DFT results

FrAcPo2 (R-3m)
functional: DFT-HSE06
bulk modulus in HSE06: 21 GPa
shear modulus in HSE06: 12 GPa
Young's modulus in HSE06: 30 GPa

V2Sr3O8 (R-3m)
functional: DFT-HSE06
bulk modulus in HSE06: 87 GPa
shear modulus in HSE06: 34 GPa
Young's modulus in HSE06: 91 GPa